Ba2NiReO6 [Fm-3m, #225] by hybrid DFT (HSE06) => computed smallest direct band-gap energy Eg,dir 1.34 eV
Zn2OH(OH) [Pmn2_1, #31] by DFT (r2SCAN) => modulus of elasticity in shear 31 GPa, Young's modulus E 82 GPa
C16H13ClO2S [P-1], H vacancy, site 2i at 0.31 0.93 0.08, in equilibrium with the phases into which the crystal would decompose by r2SCAN+rVV10 with HSE06 band edges (remark: further charges may be stable) => ΔEf(q = 0) with the Fermi energy at the VBM 1.27 eV
MoN2 [P-6m2, #187], free carriers (electrons) by HSE06 + SOC => S at carrier concentration 1e+18 cm⁻³ and T = 600 K -586 μV K⁻¹, S at carrier concentration 1e+19 cm⁻³ and T = 600 K -390 μV K⁻¹, S at carrier concentration 1e+20 cm⁻³ and T = 600 K -204 μV K⁻¹, S at carrier concentration 1e+21 cm⁻³ and T = 600 K -97 μV K⁻¹
In4GaP5 [I-4] by DFT (PBEsol) (remark: without LO-TO splitting) => ω_max(Γ) 351 1/cm
Ag7TaS6 [Pc, #7], strontium incorporated on the silver sublattice (SrAg), 2a site at (0.83, 0.34, 0.57) by r2SCAN with HSE06 band edges => trap level Et − Ev (+/0) 1.67 eV, trap depth Ec − Et (+/0) 0.02 eV
Ba3Sr9Bi4I4Br8 [C2/m, #12] by hybrid DFT (HSE06) => volume per atom 42.2 Å3/atom
pseudowollastonite (CaSiO3) [C2/c], Ca vacancy, site 4a at 0 0 0 by r2SCAN with HSE06 band edges (remark: further charges may be stable) => trap level Et − Ev (-/2-) 2.24 eV, trap depth Ec − Et (-/2-) 4.30 eV